Crystal; Space group; Theory; Result
Ba5Au2O8; I4/mmm; DFT-HSE06; "unit cell volume 523.5 Å³; number of atoms in the cell 30"
Cd2SeTe; Cm, #8; PET-OMAD-S (machine-learned potential); "unit cell volume 746.0 Å³; number of formula units Z 6"
InCdScO4; R3m, #160; AM05; "unit cell volume (hexagonal axes) 291.3 Å³; number of atoms in the cell 21"
ZnBa2Ge2O7; P-421m, #113; DFT-r2SCAN; "unit cell volume 390.0 Å³; number of atoms in the cell 24"
CaGaNpCl6; P-31c; r2SCAN+U; "unit cell volume 560.7 Å³; number of formula units Z 2"
RhLiNa2Cl6; R3, #146; DFT-PBEsol; unit cell volume (hexagonal axes, Z = 3) 706.9 Å³
Cu4NbMg; F-43m, #216; r2SCAN-L; "unit cell volume 332.9 Å³; number of formula units Z 4; volume per atom 13.87 Å³"
alpha-BeCl2; -; r2SCAN+D3(BJ); "unit cell volume 259.0 Å³; number of formula units Z 4"